Calculations on hexagonal close-packed rhenium with DFT-r2SCAN yield a total DOS at the Fermi energy calculated with SOC of 0.64 per eV per atom. Calculations on Ti5Ru6In [Immm] with DFT-r2SCAN yield a 3d orbital population per Ti atom (occupied states) of 2.7, a titanium 3d band centre (filled states only, Fermi level at zero) of -2.32 eV, a 4d orbital population per Ru atom (occupied states) of 7.4, a ruthenium 4d band centre (filled states only, Fermi level at zero) of -2.45 eV, a 5s orbital population per In atom (occupied states) of 1.1 and an indium 5s band centre (filled states only, Fermi level at zero) of -6.65 eV. Calculations on Rb3K2TlF6 [C2/m] with DFT-r2SCAN yield an EFG Vzz (K) of 0.67 ×10²¹ V/m², an EFG asymmetry (K) of 0.02, a size of the K NMR quadrupolar coupling CQ of 0.977 MHz, a highest zero-field quadrupole resonance frequency of the K nuclei of 0.488 MHz, an EFG Vzz (Tl) of 2.55 ×10²¹ V/m² and an EFG asymmetry (Tl) of 0.54. Calculations on AgVCl6 [R-3] with DFT-r2SCAN yield an EFG Vzz (Ag) of -0.61 ×10²¹ V/m², an EFG asymmetry (Ag) of 0.00, an EFG Vzz (V) of 0.79 ×10²¹ V/m², an EFG asymmetry (V) of 0.00, a size of the V NMR quadrupolar coupling CQ of 0.995 MHz and a highest zero-field quadrupole resonance frequency of the V nuclei of 0.213 MHz. With r2SCAN with HSE06 band edges, we obtain for the Va_O defect in tetragonal barium molybdate (remark: further charges may be stable) a ZPL energy for hole capture by the 0 charge state of 3.54 eV, a relaxation energy for hole capture in charge state 0 of 0.90 eV, a free-to-bound emission peak (radiative hole capture, initial q = 0) of 2.63 eV and a photoluminescence linewidth at 300 K for recombination of a valence-band hole with the defect in charge state 0 of 0.57 eV. With DFT-r2SCAN, we obtain for Ge2Nb2O7 [P21] a hole effective mass along b of 2.2 m_0, a mh* normal to the bc plane of 2.9 m_0 and a hole effective mass along the c axis of 13 m_0. Calculations on the Co_Zn defect in nowackiite (Cu6Zn3As4S12) with r2SCAN with HSE06 band edges (remark: further charges may be stable) yield a photoluminescence linewidth at 300 K for recombination of a valence-band hole with the defect in charge state -1 of 0.21 eV. Calculations on BaYCuTe3 [Cmcm] with r2SCAN+rVV10 yield a ΔEf of -1.5 eV/atom. Calculations on KPtPS4 [I4/mcm] with r2SCAN+rVV10 yield an EFG Vzz (S) of 16.0 ×10²¹ V/m², an EFG asymmetry (S) of 0.89, a size of the S NMR quadrupolar coupling CQ of 26.9 MHz and a highest zero-field quadrupole resonance frequency of the S nuclei of 15.1 MHz. Calculations on BaSCl [Immm] with r2SCAN+rVV10 shifted to the HSE06 gap yield an a-axis refractive index at 589 nm of 1.90, a RI at 589 nm (along b) of 1.95 and a refractive index at 589 nm for light polarized along c of 1.88. Calculations on Li on Zn's site in La3ZnGaSe7 [P63] (in the growth that favours it most) with r2SCAN+rVV10 with HSE06 band edges yield a defect formation energy at the valence band maximum (q = +1) of 1.73 eV, a defect formation energy at the valence band maximum (q = 0) of 1.09 eV and a defect formation energy at the valence band maximum (q = -1) of 1.12 eV. With r2SCAN+rVV10, we obtain for Mo3Se2S4 [P3m1] an energy difference ΔE (non-polar reference minus polar structure) of 74.4 meV per atom. With HSE03, we obtain for trigonal barium disilicide a near-Fermi-level density of states (DOS, window half-width ≈ 0.2 eV) of 0.219 states/eV per atom and an average Fermi velocity of 6.197 10⁵ m/s. With DFT-r2SCAN, we obtain for Sr2FeN2 [P-1] an average QTAIM atomic volume of Sr of 19.1 Å^3, an average QTAIM atomic volume of Fe of 17.6 Å^3 and an average QTAIM atomic volume of N of 18.4 Å^3. Calculations on iridium-193 Mössbauer spectra of NbFeRuIr [Pmmm] with DFT-r2SCAN yield an Ir Mössbauer isomer shift with respect to iridium metal of 1.20 mm/s. With r2SCAN + spin-orbit coupling, we obtain for Fe2HfSn [Fm-3m] an iron orbital moment m_orb for S ∥ c of 0.083 Bohr magnetons and a Fe orbital moment for magnetization along the a axis of 0.053 Bohr magnetons.